First-principles data

According to DFT-HSE06, BaRu2Sb2 (I4/mmm, No. 139) has a conventional cell volume of 238.8 Å³, a number of atoms in the cell of 10 and a volume per atom of 23.88 Å³.
At the DFT-PBEsol level, Rb2MnI4 (I4/mmm, No. 139) (remark: not the ground state) shows a cell volume (Z = 2) of 579.0 Å³.